First-principles data

Q: What does DFT-PBE give for magnesite (magnesium carbonate)?
A: The calculated band gap is 5.0 eV.

Q: What does r2SCAN+rVV10 give for Ca2SbCl [R-3m]?
A: The volume is 29 Å³ per atom.